When K2VF5·H2O (C2/c) is calculated with r2SCAN with spin–orbit coupling, the magnetic polarization J (spin only) is 0.16 T.
When tetragonal CrNi₅Pd₂ (I4/mmm) is calculated with r2SCAN with spin–orbit coupling, the magnetic polarization J (spin only) is 0.67 T.
We ran r2SCAN with spin–orbit coupling on tetragonal Ni₂MnAl (I4/mmm) and found that its magnetic polarization J (spin only) is 1.18 T.
When tetragonal Pt₂NiAl (I4/mmm) is calculated with r2SCAN with spin–orbit coupling, the magnetic polarization J (spin only) is 0.20 T.
When rhombohedral VWCrRh₉ (R3m) is calculated with r2SCAN with spin–orbit coupling, the magnetic polarization J (spin only) is 0.12 T.
When Co3Ga2Ge2 (Immm) is calculated with r2SCAN with spin–orbit coupling, the magnetic polarization J (spin only) is 0.19 T.
When tetragonal vanadium(III) fluoride (I4₁/a) is calculated with r2SCAN with spin–orbit coupling, the magnetic polarization J (spin only) is 0.33 T.
When triclinic KMn(PO₄)₂ (P1̄) is calculated with r2SCAN with spin–orbit coupling, the magnetic polarization J (spin only) is 0.16 T.
When Ni3Cu (Pmmm) is calculated with r2SCAN with spin–orbit coupling, the magnetic polarization J (spin only) is 0.50 T.
We ran r2SCAN with spin–orbit coupling on trigonal HfNb₃Co₈ (P3m1) and found that its magnetic polarization J (spin only) is 0.89 T.
We ran r2SCAN with spin–orbit coupling on tetragonal Ta₂WCo₉ (P4/mmm) and found that its magnetic polarization J (spin only) is 0.38 T.
When trigonal MnTi₂S₆ (P3̄m1) is calculated with r2SCAN with spin–orbit coupling, the magnetic polarization J (spin only) is 0.21 T.
When cubic Mn₂TaSi (Fm3̄m) is calculated with r2SCAN with spin–orbit coupling, the magnetic polarization J (spin only) is 0.24 T.
When triclinic Co₄Ni₇Pt (P1̄) is calculated with r2SCAN with spin–orbit coupling, the magnetic polarization J (spin only) is 1.14 T.
We ran r2SCAN with spin–orbit coupling on triclinic C₂₆H₂₀MnN₁₀O₄S₂ (P1̄) and found that its magnetic polarization J (spin only) is 0.09 T.
We ran r2SCAN with spin–orbit coupling on orthorhombic VFe₄Ni₃ (Immm) and found that its magnetic polarization J (spin only) is 1.38 T.
When orthorhombic Fe₅Co₆Si (Immm) is calculated with r2SCAN with spin–orbit coupling, the magnetic polarization J (spin only) is 2.17 T.
When tetragonal MoNi₁₄Cu (P4/mmm) is calculated with r2SCAN with spin–orbit coupling, the magnetic polarization J (spin only) is 0.50 T.
We ran r2SCAN with spin–orbit coupling on LaCo3B (Imma) and found that its magnetic polarization J (spin only) is 0.58 T.
When tetragonal CaCrNiP₂ (I4̄m2) is calculated with r2SCAN with spin–orbit coupling, the magnetic polarization J (spin only) is 0.28 T.